First-principles data

Crystal  Space group  Theory  Result
RbHTeO3  P1  DFT (r2SCAN)  theoretical direct band gap 3.82 eV
TlBa2TaO6  I4/m  r²SCANh  theoretical direct band gap 3.88 eV; ρ_calc 8.47 g/cm³; formation energy with respect to competing phases -44 meV per atom
Be3Te2I2  P-4m2  hybrid DFT (HSE06)  theoretical direct band gap 3.25 eV
Rb2PaTaSe6  P21/c  hybrid DFT (HSE06)  theoretical direct band gap 1.99 eV; theoretical E_gap with SO coupling 1.86 eV